r2SCAN meta-GGA predicts that tetragonal Fe2RhSi (P4mm, no. 99) has a Re(ε) at 633 nm of -2.4 and an imaginary part of the relative permittivity at 633 nm of 22. r2SCAN meta-GGA predicts that cubic La3Ir4Sn4 (I-43m, no. 217) has a Re(ε) at 633 nm of 6.5 and an imaginary part of the relative permittivity at 633 nm of 26. r2SCAN meta-GGA gives NbNi4In (Cmcm) a Re(ε) at 633 nm of 2.7 and an imaginary part of the relative permittivity at 633 nm of 34. r2SCAN meta-GGA gives tetragonal YRhIrGa2 (I-4m2, no. 119) a Re(ε) at 633 nm of 0.58 and an imaginary part of the relative permittivity at 633 nm of 18.